Simulation summary

We ran LDA on IrTl2BiO8 (Cmmm, No. 65) (remark: doubtful: it includes the strain energy of another functional's geometry) and found that its E_form is -0.98 eV atom⁻¹.
When a (011)-oriented surface of Cs4Bi2O5 (P-1, No. 2) is calculated with r2SCAN+rVV10, the surface energy σ is 0.30 J/m².
When HfTaMo6 (Amm2) is calculated with r2SCAN, the unscreened Drude plasma energy is 6.76 eV, the lowest bare plasma energy over all polarisations is 6.44 eV, the lowest-energy plasmon is 11.06 eV, the plasmonic figure of merit −ε′/ε″ at 633 nm is 0.09, the solar absorptance α_s (opaque) is 33 % and the daylight transmission at 10 nm thickness is 16 %.
When ErAl (Pbcm) is calculated with r2SCAN, the unscreened plasma frequency is 2.40 eV, the r.m.s. Fermi speed is 2.91 ×10⁵ m/s, the product of resistivity and mean free path is 27.3 ×10⁻¹⁶ Ω m², the lowest plasma frequency ω_p is 1.78 eV, the highest plasma frequency ω_p in any direction is 3.06 eV and the ρλ product along the best axis is 17.9 ×10⁻¹⁶ Ω m².
We ran r2SCAN+SOC on Mg3PN (P2_1/m, No. 11) and found that its r²SCAN energy gap with spin-orbit interaction is 2.02 eV.
When TiSnTaSe6 (P3m1, No. 156) is calculated with r2SCAN, the N(E) within ~0.2 eV of E_F is 0.323 states/eV per atom.
We ran HSE06 on a (001)-oriented surface of La3Pt4Ge2 (C2/m, No. 12) (slab thickness = 16.5 Å) and found that its N(E) within ~0.2 eV of E_F is 0.447 states/eV per atom.
We ran r2SCAN+rVV10 with HSE06 band edges on the v_In defect in AgHg2InSe4 (Cm, No. 8) (in the growth environment that most promotes this defect) and found that its defect formation energy at mid-gap is 1.17 eV.
When RbSb2S4 (P-1, No. 2) is calculated with r2SCAN+rVV10, the occupied S 3p band center relative to the valence band maximum is -2.71 eV.
We ran r2SCAN on LaMg4In15 (P4/mmm, No. 123) and found that its bulk modulus K is 47 GPa.
We ran r2SCAN on Sc3MgZr4 (P-1) and found that its ε_1 at 633 nm is -1.6 and its ε″(633 nm) is 21.
When TiAl(101)/ilmenite-type CaSnO3(0001) is calculated with r2SCAN+rVV10 (remark: this method failed a lab check: work of separation), the work of separation per unit area is 0.856 J/m².
When a-Se73As17Ge10 is calculated with r2SCAN+rVV10 (remark: a learned potential made the glass), the mass density is 4.260 g cm⁻³, the tensile modulus is 13.079 GPa, the mean coordination number is 2.370, the average bond length is 2.395 Å and the per-atom formation energy is -0.059 eV atom⁻¹.
When LiInTe2 (P-3m1, No. 164) (-0.75% axial strain in the [11-20] direction) is calculated with LDA, the lowest q = 0 optical phonon frequency ν_opt (minus sign if imaginary) is 89.43 1/cm.
When Mg14AlCrO16 (Pmmm, No. 47) is calculated with r2SCAN+U, the occupation n_3p per Al atom is 0.7, the occupied Al 3p band center relative to the valence band maximum is -9.16 eV, the occupation n_3d per Cr atom is 5.0, the occupied Cr 3d band center relative to the valence band maximum is -2.05 eV, the occupation n_2p per O atom is 5.5 and the occupied O 2p band center relative to the valence band maximum is -7.32 eV.
When Mg2MnF6 (P-31m, No. 162) is calculated with r2SCAN+U, the energy above hull (E_hull) is 23 meV per atom and the ρ is 3.49 g cm⁻³.